DFT-PBEsol predicts that GaKH2 [Cmcm] (remark: doubtful) has a reciprocal of the direction-averaged inverse hole effective mass of 0.291 m0. DFT-PBEsol gives CuCNO [P63mc] (remark: doubtful) a reciprocal of the direction-averaged inverse hole effective mass of 2.027 m0. DFT (r2SCAN) gives C4H10Se [P1] (+0.5% biaxial strain in the (010) plane) a reciprocal of the direction-averaged inverse hole effective mass of 3.936 m0. TASK predicts that GaY5N6 [P2/m] has a reciprocal of the direction-averaged inverse hole effective mass of 0.436 m0. DFT (r2SCAN) predicts that MgPb3Se4 [R-3m] (+1.5% uniaxial strain along [1-100], other dimensions held) has a reciprocal of the direction-averaged inverse hole effective mass of 0.182 m0, a total energy per atom referenced to zero strain of 1.492 meV/atom and a σ_uniaxial (tensile > 0) of 1.199 GPa. DFT-PBEsol gives BiAlMg2O6 [R3] (remark: doubtful) a reciprocal of the direction-averaged inverse hole effective mass of 1.921 m0. mBJ predicts that LiTePSe [R3m] has a reciprocal of the direction-averaged inverse hole effective mass of 0.080 m0. rVV10 predicts that NiSn2F6 [P-3] has a reciprocal of the direction-averaged inverse hole effective mass of 3.110 m0 and a maximum spin magnetic moment on a single atom of 1.675 μ_B.